Cs8As2Te (space group Immm)
functional: r2SCAN+rVV10
m_e*: 0.38 mₑ

NaAlI4 (space group I-4), Ga substituting for Al, 1 in 8
functional: HSE06 hybrid DFT
ΔE_sub: 0.8 eV

HfNiTe (space group Cmcm, #63)
functional: r2SCAN+rVV10
ħω_p: 4.36 eV
root mean square (RMS) electron velocity on the Fermi surface: 5.59 ×10⁵ m/s
electrical resistivity times electron MFP: 15.8 ×10⁻¹⁶ Ω m²
minimum plasma frequency: 0.78 eV
maximum Drude plasma frequency: 7.20 eV
ρλ product along the best axis: 6.21 ×10⁻¹⁶ Ω m²

ZnCd₂S₃ (space group Cmc2₁, #36)
functional: G0W0@r2SCAN
calculated minimum direct gap minus fundamental gap from G0W0, excluding exciton binding: 0.00 eV

C₁₅H₂₄CrN₃ (space group R3, #146)
functional: r2SCAN+rVV10
B/G: 2.03
speed of sound (longitudinal): 3.82 km/s
shear wave velocity: 2.08 km/s
average speed of sound: 2.32 km/s
θ_D: 338 K
amorphous limit of the lattice thermal conductivity: 1.1 W/(m·K)

amorphous Ti23La6Te71 oxide
functional: r2SCAN+rVV10
remark: a learned potential made the glass
material density: 5.177 g/cc
E: 50.647 GPa
average cation CN: 4.567
average bond distance: 2.001 Å
energy of formation from the elements: -1.759 eV atom⁻¹

lonsdaleite (C)
functional: HSE06+BSE
refractive index at 589 nm including excitonic effects: 2.430
expt.: C (phase not stated): refractive index = 2.42 (at 589 nm, 4-coordinate polymorph)

InCu₂Pt₅Ca₂ (space group P4/mbm, #127)
functional: r2SCAN meta-GGA
imaginary part of the interband dielectric function at 3 eV: 12
imaginary part of the interband dielectric function at 5 eV: 5.8

TiHfRa₂O₆ (space group Fm3̄m, #225)
functional: G0W0@r2SCAN
hole complexity factor (G0W0): 2.0
minimum directional hole effective mass (G₀W₀): 1.55 mₑ
G₀W₀ quasiparticle hole mass in the direction of largest mass: 1.55 mₑ
assured hole complexity factor (G0W0): 2.0
assured G0W0 hole DOS effective mass: 2.45 mₑ

Ni₃Te₂ (space group Ibam, #72)
functional: r2SCAN meta-GGA
N(E_F) including spin-orbit coupling: 0.68 per eV per atom

NiAl2O4 (space group Imma), Al 2p core level, reference: aluminium, in space group 225
functional: r2SCAN meta-GGA
binding energy relative to the valence band maximum: 73.44 eV
binding energy shift ΔE_B: 0.74 eV
initial-state shift: -1.49 eV
BE shift due to core-hole screening: 2.23 eV

hexagonal Zr(101̄1)/B1 MgO(100)
functional: r2SCAN+rVV10
minimum interfacial distance: 2.29 Å
interfacial dipole shift: 2.20 eV